Calculated properties

InPt2Ba (space group P6_3/mmc) / DFT (r2SCAN) / average volume per atom 26.1 Å³/atom
trinickel silicide (Ni3Si) (space group Fm-3m) / PBEsol+DMFT / largest lasting magnetic moment of any d shell in the paramagnetic regime 0.100 μ_B / maximum instantaneous local moment of a d shell 0.996 μ_B / quasiparticle mass renormalization 1.412
TiMgCuO4 (space group Imma) / r2SCAN+U / bulk modulus K 161 GPa
aluminum selenide (Al2Se3) (space group Cc), calculated at 300 K / r2SCAN+rVV10 / median mean free path of heat-carrying phonons 89 nm / median velocity of the phonons responsible for heat conduction 2.2 km s⁻¹ / median relaxation time of heat-carrying phonons 34 ps
SnIn2Ag8 (space group C2/m) / DFT (r2SCAN) / Ag 4d projected DOS at the Fermi level (states/eV per Ag atom) 0.045 / In 5s projected DOS at the Fermi level (states/eV per In atom) 0.092 / In 5p projected DOS at the Fermi level (states/eV per In atom) 0.45 / Sn 5s projected DOS at the Fermi level (states/eV per Sn atom) 0.077 / Sn 5p projected DOS at the Fermi level (states/eV per Sn atom) 0.57
Rh4Ca4Si3 (space group C2/c) / DFT (r2SCAN) / N(EF) 0.49 per eV per atom
a-Si-Ca-O-N (cation ratio Si:Ca = 87:13, N/(N+O) = 0.66) / r2SCAN+rVV10 (remark: a learned potential made the glass; this method failed its lab check; its conductivities tend to be low) / 100 K thermal conductivity by the Allen-Feldman (AF) method 0.438 W/m-K / 150 K thermal conductivity by the Allen-Feldman (AF) method 0.681 W/m-K / 200 K thermal conductivity by the Allen-Feldman (AF) method 0.863 W/m-K / 250 K thermal conductivity by the Allen-Feldman (AF) method 0.999 W/m-K / 400 K thermal conductivity by the Allen-Feldman (AF) method 1.24 W/m-K / 500 K thermal conductivity by the Allen-Feldman (AF) method 1.33 W/m-K
Sn2La6CO (space group Fm-3m) / DFT (r2SCAN) / ratio of absorption cross-section to particle volume for a small sphere suspended in water at wavelengths of 400 to 700 nm 16 μm²/μm³ / ratio of absorption cross-section to particle volume for a small sphere suspended in water at wavelengths of 700 to 1350 nm 9.5 μm²/μm³